DFT (r2SCAN) predicts that FeCoRhZn in #216 has a unit cell volume (Z = 4) of 199.0 Å³ and a volume per atom of 12.44 Å³. DFT (r2SCAN) gives Hf<sub>3</sub>Ir<sub>2</sub>Zn in #123 a unit cell volume (6 atoms) of 105.0 Å³ and a volume per atom of 17.50 Å³. DFT (r2SCAN) gives Zr<sub>4</sub>PdZn in #123 a unit cell volume (Z = 1) of 120.9 Å³ and a volume per atom of 20.15 Å³. HSE06+D3 predicts that Ag3InGa2Te6 in I-4 has a unit cell volume (48 atoms) of 1452 Å³. hybrid DFT (HSE06) predicts that Fe<sub>4</sub>ZnGaN<sub>2</sub> in #187 (remark: doubtful: the cell isn't fully relaxed) has a unit cell volume (8 atoms) of 90.40 Å³. r2SCAN+U predicts that Rb<sub>3</sub>BaMn<sub>2</sub>F<sub>9</sub> in #164 has a unit cell volume of 273.9 Å³, a number of atoms in the cell of 15 and a volume per atom of 18.26 Å³. PET-OMat-S (machine-learned potential) gives B33 NiTi a unit cell volume (Z = 4) of 109.8 Å³. r2SCAN+rVV10 gives Sr<sub>2</sub>InSbTe<sub>5</sub> in #36 a unit cell volume of 1222 Å³ and a number of atoms in the cell of 36. DFT (r2SCAN) gives K2UO4 in Pbam a unit cell volume of 242.9 Å³ and a number of atoms in the cell of 14. DFT (r2SCAN) predicts that NaAuTe in #194 has a unit cell volume of 159.8 Å³ and a number of formula units Z of 2. PBE+D3(BJ) predicts that WMo<sub>3</sub>S<sub>7</sub>Te in #156 has a unit cell volume (12 atoms) of 216.7 Å³ and a volume per atom of 18.06 Å³. DFT (r2SCAN) predicts that K2TiSi3O9·H2O in P212121 has a unit cell volume of 915.8 Å³, a number of formula units Z of 4 and a volume per atom of 12.72 Å³. vdW-DF-C09 predicts that LaAuSTe in #166 has a unit cell volume (hexagonal axes, Z = 6) of 666.0 Å³. PET-OMat-S (machine-learned potential) gives FePt2Ni in R3m a unit cell volume (hexagonal axes, 12 atoms) of 165.2 Å³. r2SCAN+rVV10 gives Hf<sub>2</sub>Tl<sub>3</sub>BBi<sub>2</sub> in #164 a unit cell volume (8 atoms) of 202.3 Å³. DFT (r2SCAN) predicts that ZrRhCu in #63 has a unit cell volume (12 atoms) of 193.2 Å³ and a volume per atom of 16.10 Å³.